DFT results

r2SCAN meta-GGA gives Sc2RuBi (P4/mmm) an E_hull of 124 meV per atom, a cohesive energy of 4.74 eV/atom, a N(EF) of 0.28 per eV per atom, a band-structure Sommerfeld coefficient γ_band of 2.64 mJ/(mol K²), a ρ of 7.85 g/cc and a formation energy with SOC of -0.562 eV/atom. r²SCAN+rVV10 predicts that trigonal Sr2LaSe3 (#164) has an E_hull of 34 meV per atom, a cohesive energy of 5.02 eV/atom, a N(EF) of 0.29 per eV per atom, a band-structure Sommerfeld coefficient γ_band of 4.08 mJ/(mol K²) and a ρ of 5.19 g/cc. r2SCAN meta-GGA gives orthorhombic Ba5Au2Ga2 (#64) an E_hull of 28 meV per atom, a cohesive energy of 3.08 eV/atom, a N(EF) of 0.80 per eV per atom, a band-structure Sommerfeld coefficient γ_band of 16.92 mJ/(mol K²), a ρ of 6.10 g/cc and a formation energy with SOC of -0.553 eV/atom. r2SCAN meta-GGA gives thiospinel Ni2CoS4 (Fd-3m) an E_hull of 38 meV per atom, a cohesive energy of 4.18 eV/atom, a N(EF) of 0.39 per eV per atom, a band-structure Sommerfeld coefficient γ_band of 6.51 mJ/(mol K²) and a ρ of 4.71 g/cc.